Simulation summary

* AgCN4H4 [P-1], electrons: r2SCAN with spin–orbit coupling maximum power factor per unit relaxation time (PF/τ) at room temperature 10 ×10¹⁰ W/(m K² s), maximum power factor per unit relaxation time (PF/τ) at 600 K 21 ×10¹⁰ W/(m K² s), maximum power factor per unit relaxation time (PF/τ) at 900 K 24 ×10¹⁰ W/(m K² s)
* Tl2PbCr2O8 [R-3m, No. 166], hole-type charge carriers: HSE06 with spin–orbit coupling maximum power factor per unit relaxation time (PF/τ) at room temperature 24 ×10¹⁰ W/(m K² s), maximum power factor per unit relaxation time (PF/τ) at 600 K 39 ×10¹⁰ W/(m K² s), maximum power factor per unit relaxation time (PF/τ) at 900 K 47 ×10¹⁰ W/(m K² s)
* chalcopyrite copper gallium telluride, electrons as charge carriers: HSE06 with spin–orbit coupling maximum power factor per unit relaxation time (PF/τ) at room temperature 13 ×10¹⁰ W/(m K² s), maximum power factor per unit relaxation time (PF/τ) at 600 K 42 ×10¹⁰ W/(m K² s), maximum power factor per unit relaxation time (PF/τ) at 900 K 70 ×10¹⁰ W/(m K² s)
* orthorhombic bismuth orthovanadate, hole-type charge carriers: r2SCAN with spin–orbit coupling maximum power factor per unit relaxation time (PF/τ) at room temperature 20 ×10¹⁰ W/(m K² s), maximum power factor per unit relaxation time (PF/τ) at 600 K 40 ×10¹⁰ W/(m K² s), maximum power factor per unit relaxation time (PF/τ) at 900 K 50 ×10¹⁰ W/(m K² s)
* Ge(TeO3)2 [P2_1/c, No. 14], electrons as charge carriers: HSE06 with spin–orbit coupling maximum power factor per unit relaxation time (PF/τ) at room temperature 20 ×10¹⁰ W/(m K² s), maximum power factor per unit relaxation time (PF/τ) at 600 K 30 ×10¹⁰ W/(m K² s), maximum power factor per unit relaxation time (PF/τ) at 900 K 35 ×10¹⁰ W/(m K² s)
* roquesite (copper indium sulfide), hole-type charge carriers: r2SCAN with spin–orbit coupling (remark: The undoped crystal's own electrons and holes change the coefficient by 10 μV/K or more up to 10¹⁹ per cm³ at 600 K and up to 10²⁰ at 900 K, and the second set's often at heavier doping and lower temperature too. Those values, of which some even have their sign reversed, hang on the gap, and on giving electrons and holes the same relaxation time. r2SCAN usually makes a gap too narrow. HSE06 gives these bands a gap of 1.19 eV) maximum power factor per unit relaxation time (PF/τ) at room temperature 17 ×10¹⁰ W/(m K² s), maximum power factor per unit relaxation time (PF/τ) at 600 K 44 ×10¹⁰ W/(m K² s), maximum power factor per unit relaxation time (PF/τ) at 900 K 66 ×10¹⁰ W/(m K² s)
* Sn3SeS3 [P2_1/m, No. 11], electrons as charge carriers: r2SCAN with spin–orbit coupling (remark: The undoped crystal's own electrons and holes change the coefficient by 10 μV/K or more up to 10¹⁹ per cm³ at 300 K, up to 10²⁰ at 600 K and up to 10²⁰ at 900 K, and the second set's often at heavier doping and lower temperature too. Those values, of which some even have their sign reversed, hang on the overlap, and on giving electrons and holes the same relaxation time. r2SCAN can close a real gap. HSE06 gives these bands a gap of 0.20 eV) largest ratio of power factor to scattering time at room temperature with a thermopower of at least 100 μV/K in magnitude 16 ×10¹⁰ W/(m K² s)
* PbTi2O5 [Pmmn, No. 59], hole-type charge carriers: r2SCAN with spin–orbit coupling maximum power factor per unit relaxation time (PF/τ) at room temperature 10 ×10¹⁰ W/(m K² s), maximum power factor per unit relaxation time (PF/τ) at 600 K 23 ×10¹⁰ W/(m K² s), maximum power factor per unit relaxation time (PF/τ) at 900 K 31 ×10¹⁰ W/(m K² s)
* fluorite cadmium(II) fluoride, electrons as charge carriers: HSE06 with spin–orbit coupling maximum power factor per unit relaxation time (PF/τ) at room temperature 2.7 ×10¹⁰ W/(m K² s), maximum power factor per unit relaxation time (PF/τ) at 600 K 7.6 ×10¹⁰ W/(m K² s), maximum power factor per unit relaxation time (PF/τ) at 900 K 14 ×10¹⁰ W/(m K² s)
* GaAl3Sb4 [P-43m, No. 215], hole-type charge carriers: HSE06 with spin–orbit coupling largest ratio of power factor to scattering time at 900 K with a thermopower of at least 100 μV/K in magnitude 31 ×10¹⁰ W/(m K² s)
* Ta2Rh2GaSb [I-42d, No. 122], hole-type charge carriers: r2SCAN with spin–orbit coupling (remark: The undoped crystal's own electrons and holes change the coefficient by 10 μV/K or more up to 10¹⁹ per cm³ at 900 K, and the second set's often at heavier doping and lower temperature too. Those values, of which some even have their sign reversed, hang on the gap, and on giving electrons and holes the same relaxation time. HSE06 gives these bands a gap of 1.27 eV) maximum power factor per unit relaxation time (PF/τ) at room temperature 13 ×10¹⁰ W/(m K² s), maximum power factor per unit relaxation time (PF/τ) at 600 K 34 ×10¹⁰ W/(m K² s), maximum power factor per unit relaxation time (PF/τ) at 900 K 47 ×10¹⁰ W/(m K² s)
* TeO3 (tellurium trioxide) [Pnma, No. 62], electrons as charge carriers: r2SCAN with spin–orbit coupling maximum power factor per unit relaxation time (PF/τ) at room temperature 3.2 ×10¹⁰ W/(m K² s), maximum power factor per unit relaxation time (PF/τ) at 600 K 8.9 ×10¹⁰ W/(m K² s), maximum power factor per unit relaxation time (PF/τ) at 900 K 16 ×10¹⁰ W/(m K² s)
* SrTiF6 [Fm-3m], holes: r2SCAN with spin–orbit coupling (remark: The holes are so heavy that they may hop rather than move in bands, which the calculation assumes) maximum power factor per unit relaxation time (PF/τ) at room temperature 21 ×10¹⁰ W/(m K² s), maximum power factor per unit relaxation time (PF/τ) at 600 K 21 ×10¹⁰ W/(m K² s), maximum power factor per unit relaxation time (PF/τ) at 900 K 18 ×10¹⁰ W/(m K² s)
* CuGa2AsTe2 [I-4m2, No. 119], hole-type charge carriers: r2SCAN with spin–orbit coupling (remark: The undoped crystal's own electrons and holes change the coefficient by 10 μV/K or more up to 10¹⁹ per cm³ at 600 K and up to 10¹⁹ at 900 K, and the second set's often at heavier doping and lower temperature too. Those values, of which some even have their sign reversed, hang on the gap, and on giving electrons and holes the same relaxation time. r2SCAN usually makes a gap too narrow. HSE06 gives these bands a gap of 0.77 eV) maximum power factor per unit relaxation time (PF/τ) at room temperature 7.0 ×10¹⁰ W/(m K² s), maximum power factor per unit relaxation time (PF/τ) at 600 K 27 ×10¹⁰ W/(m K² s), maximum power factor per unit relaxation time (PF/τ) at 900 K 50 ×10¹⁰ W/(m K² s)
* Tl2CdSnTe4 [I-42m, No. 121], electrons as charge carriers: r2SCAN with spin–orbit coupling (remark: The undoped crystal's own electrons and holes change the coefficient by 10 μV/K or more up to 10¹⁸ per cm³ at 600 K and up to 10¹⁹ at 900 K, and the second set's often at heavier doping and lower temperature too. Those values hang on the gap, and on giving electrons and holes the same relaxation time. r2SCAN usually makes a gap too narrow. HSE06 gives these bands a gap of 0.68 eV) maximum power factor per unit relaxation time (PF/τ) at room temperature 11 ×10¹⁰ W/(m K² s), maximum power factor per unit relaxation time (PF/τ) at 600 K 30 ×10¹⁰ W/(m K² s), maximum power factor per unit relaxation time (PF/τ) at 900 K 47 ×10¹⁰ W/(m K² s)
* Ca3Te2S [P-3m1, No. 164], hole-type charge carriers: r2SCAN with spin–orbit coupling maximum power factor per unit relaxation time (PF/τ) at room temperature 2.8 ×10¹⁰ W/(m K² s), maximum power factor per unit relaxation time (PF/τ) at 600 K 7.2 ×10¹⁰ W/(m K² s), maximum power factor per unit relaxation time (PF/τ) at 900 K 13 ×10¹⁰ W/(m K² s)
* Ba3Sc2MoO9 [P-3m1], electrons: r2SCAN with spin–orbit coupling maximum power factor per unit relaxation time (PF/τ) at room temperature 28 ×10¹⁰ W/(m K² s), maximum power factor per unit relaxation time (PF/τ) at 600 K 43 ×10¹⁰ W/(m K² s), maximum power factor per unit relaxation time (PF/τ) at 900 K 46 ×10¹⁰ W/(m K² s)
* BiS2 (bismuth disulfide) [P2_1, No. 4], electrons as charge carriers: HSE06 with spin–orbit coupling maximum power factor per unit relaxation time (PF/τ) at room temperature 5.1 ×10¹⁰ W/(m K² s), maximum power factor per unit relaxation time (PF/τ) at 600 K 17 ×10¹⁰ W/(m K² s), maximum power factor per unit relaxation time (PF/τ) at 900 K 32 ×10¹⁰ W/(m K² s)
* Mg2GeO4 [Fd-3m], electrons: r2SCAN with spin–orbit coupling maximum power factor per unit relaxation time (PF/τ) at room temperature 2.4 ×10¹⁰ W/(m K² s), maximum power factor per unit relaxation time (PF/τ) at 600 K 6.8 ×10¹⁰ W/(m K² s), maximum power factor per unit relaxation time (PF/τ) at 900 K 12 ×10¹⁰ W/(m K² s)
* hexagonal tungsten disilicide [P6_222, No. 180], hole-type charge carriers: HSE06 with spin–orbit coupling maximum power factor per unit relaxation time (PF/τ) at room temperature 9.0 ×10¹⁰ W/(m K² s), maximum power factor per unit relaxation time (PF/τ) at 600 K 33 ×10¹⁰ W/(m K² s), maximum power factor per unit relaxation time (PF/τ) at 900 K 63 ×10¹⁰ W/(m K² s)
* In2AlP3 [I-4m2], electrons: HSE06 with spin–orbit coupling maximum power factor per unit relaxation time (PF/τ) at room temperature 11 ×10¹⁰ W/(m K² s), maximum power factor per unit relaxation time (PF/τ) at 600 K 39 ×10¹⁰ W/(m K² s), maximum power factor per unit relaxation time (PF/τ) at 900 K 82 ×10¹⁰ W/(m K² s)
* BaGaAlSe4 [P4/nbm, No. 125], electrons as charge carriers: HSE06 with spin–orbit coupling maximum power factor per unit relaxation time (PF/τ) at room temperature 2.6 ×10¹⁰ W/(m K² s)
* Si2Te3S [Cm, No. 8], hole-type charge carriers: HSE06 with spin–orbit coupling maximum power factor per unit relaxation time (PF/τ) at room temperature 13 ×10¹⁰ W/(m K² s), maximum power factor per unit relaxation time (PF/τ) at 600 K 25 ×10¹⁰ W/(m K² s), maximum power factor per unit relaxation time (PF/τ) at 900 K 29 ×10¹⁰ W/(m K² s)
* SbN2F5 [Immm, No. 71], electrons as charge carriers: r2SCAN with spin–orbit coupling maximum power factor per unit relaxation time (PF/τ) at room temperature 5.4 ×10¹⁰ W/(m K² s), maximum power factor per unit relaxation time (PF/τ) at 600 K 15 ×10¹⁰ W/(m K² s), maximum power factor per unit relaxation time (PF/τ) at 900 K 25 ×10¹⁰ W/(m K² s)